Calculated properties

According to DFT-r2SCAN, In3 Mg1 Pt4 in I4/mmm, No. 139 has a nearest neighbours (Pt–In) of 2.81 Å and a nearest neighbours (Mg–Pt) of 2.83 Å.